When a vanadium-on-Mo substitution in Rb2MoO2S2 [C2/c] (substituted fraction x = 1/4) is calculated with r2SCAN+D3(BJ), the net spin moment of the cell is 1 μB and the largest spin moment on one atom is 0.334 μB.
When Hf2AsTe2 [R-3m] is calculated with r2SCAN+rVV10, the unscreened plasma energy of free electrons is 3.78 eV, the least unscreened plasma energy over polarisations is 1.67 eV, the lowest plasmon is 18.34 eV, the sunlight absorbed by an opaque piece is 58 %, the daylight through a 10 nm film is 36 % and the width of hyperbolic range is 0.63 eV.
We ran PET-OMat-S (machine-learned potential) on Au6BSn2 [Fm-3m] and found that its lowest optical phonon at the zone centre (negative if imaginary) is 25.66 cm⁻¹.
We ran DFT-r2SCAN on Hg2Pt3O8 [R-3m] and found that its formation energy is -0.57 eV/atom.
We ran DFT-r2SCAN on Pd8GeTe2 [C2/m] and found that its resistivity times mean free path along worst axis is 31.6 ×10⁻¹⁶ Ω m².
We ran DFT-r2SCAN on Ru3Rh [P-6m2] (remark: metallic, and in good metals electrons carry most of the heat) and found that its bulk over shear modulus is 1.81, its longitudinal sound speed is 6.71 km/s, its transverse sound speed is 3.78 km/s, its mean sound speed is 4.21 km/s, its Debye temperature is 526 K and its minimum lattice thermal conductivity is 1.4 W/(m K).
We ran optB86b-vdW on Sc2Si [Pnma] and found that its volume is 19.2 Å³/atom.
When AgGa(SeO4)2 [C2/m] is calculated with DFT-r2SCAN, the highest polar longitudinal frequency is 966 cm-1.
When Y2InAlC [P4/mmm] is calculated with DFT-r2SCAN, the width of hyperbolic range is 0.00 eV and the mean interband ε2 from 800 to 2500 nm is 26.
When the (100) surface of HgZn3Se4 [Pmn21] (outermost layer HgZnSe2, subsurface Se, from the bulk band edges) is calculated with DFT-HSE06, the surface ionization energy is 6.01 eV.
When CuRuO3F [P-1] is calculated with r2SCAN+U, the electrons per atom (filled shells, Cu 3d) is 9.2, the band centre from the valence band top (filled shells, Cu 3d) is -3.90 eV, the electrons per atom (filled shells, Ru 4d) is 5.6, the band centre from the valence band top (filled shells, Ru 4d) is -4.18 eV, the electrons per atom (filled shells, O 2p) is 4.8 and the band centre from the valence band top (filled shells, O 2p) is -3.86 eV.
We ran DFT-r2SCAN on YNi2In4 [I4/mmm] and found that its phonon-limited resistivity at 300 K is 65.5 μΩ cm.
When MgBeTe2 [Pmn21] is calculated with r2SCAN and r2SCAN+rVV10 (remark: signs depend on the cell's orientation), the electrons' part of the Pockels coefficient (r23) is -1.19 pm/V, the electrons' part of the Pockels coefficient (r42) is -1.21 pm/V, the electrons' part of the Pockels coefficient (r33) is 0.02 pm/V, the electrons' part of the Pockels coefficient (r13) is 0.90 pm/V and the electrons' part of the Pockels coefficient (r51) is 0.90 pm/V.
When mobile holes (h⁺) in LuPt2B [P6222] is calculated with r2SCAN+SOC (remark: The undoped crystal's own electrons and holes change the coefficient by 10 μV/K or more up to 10²¹ per cm³ at 300 K, up to 10²¹ at 600 K and up to 10²¹ at 900 K, and the second set's often at heavier doping and lower temperature too. Those values, of which some even have their sign reversed, hang on the overlap, and on giving electrons and holes the same relaxation time. r2SCAN can close a real gap. HSE06 gives these bands no gap), the Seebeck coefficient at 900 K (doping 1e+18 per cm³) is -11 μV/K, the Seebeck coefficient at 900 K (doping 1e+19 per cm³) is -11 μV/K, the Seebeck coefficient at 900 K (doping 1e+20 per cm³) is -6 μV/K and the Seebeck coefficient at 900 K (doping 1e+21 per cm³) is 27 μV/K.
We ran r2SCAN+rVV10 on C7H7N5O2S [P-1] and found that its mean Bader charge (C) is 0.21 e, its mean Bader charge (H) is 0.20 e, its mean Bader charge (O) is -1.40 e, its mean Bader charge (N) is -0.65 e and its mean Bader charge (S) is 3.19 e.
We ran DFT-PBEsol on gadolinium niobate [C2/c] and found that its highest polar longitudinal frequency is 818 cm-1.
When Sr4Sn4O11 [P1] is calculated with DFT-r2SCAN (remark: signs depend on the cell's orientation), the ions' part of the Pockels coefficient (r12) is 34.2 pm/V, the ions' part of the Pockels coefficient (r21) is -30.2 pm/V, the ions' part of the Pockels coefficient (r22) is 36.5 pm/V, the ions' part of the Pockels coefficient (r11) is -26.8 pm/V, the ions' part of the Pockels coefficient (r62) is -9.71 pm/V and the ions' part of the Pockels coefficient (r61) is 8.12 pm/V.
When the (10-10) surface of Sr3HfTi2O9 [P-3m1] (ending in half a plane of O over SrTiO, 2 O and SrHfO) is calculated with DFT-r2SCAN, the calculated gap at face is 2.69 eV.
When the (110) surface of vacancy-ordered double perovskite cesium hexachlorostannate [Fm-3m] (outermost layer 2 Cl, subsurface Cs2SnCl2, from the bulk band edges) is calculated with DFT-HSE06, the surface ionization energy is 8.26 eV.
We ran r2SCAN+rVV10 on AuTe2S [P-1] and found that its bulk modulus is 19 GPa.
When In in place of Si at the interface of NiSi(101) on Si(111) (1.95×10¹⁴ per cm²) is calculated with DFT-HSE06 (remark: an idealized interface; the same calculation in r2SCAN failed its lab check), the electron barrier is 0.64 eV and the hole barrier is 0.52 eV.
We ran DFT-r2SCAN on SrTb2S4 [Pnma] (temperature: 600 K) and found that its cubic forces at classical thermal displacements percent of harmonic is 25, its four phonon percent of heat carrying phonons scattering is 15 and its tunnelling percent of conductivity is 22.
We ran PBEsol, with the gap widened to HSE06's on MgCdZn2S4 [I-4] (carriers: electrons) and found that its electronic permittivity with the gap widened to HSE06's is 4.8 and its static permittivity with the gap widened to HSE06's is 8.0.
When V3W2 [C2/m] is calculated with PET-OMat-S (machine-learned potential) (remark: without LO-TO splitting), the highest zone-center phonon frequency is 272 cm-1.